Computed values

crystal	space group	method	volume of the conventional unit cell (Z = 2) [Å³]	volume per atom [Å³]
W₂O₅Cl₂	C2/m	optB86b-vdW	322.2	17.90